Computed values

With DFT-r2SCAN, we obtain for a (110) slab of chernovite-(Y) (yttrium orthoarsenate) (outermost layer 2 O, subsurface YAs) a surface energy per unit area of 1.0 J m-2.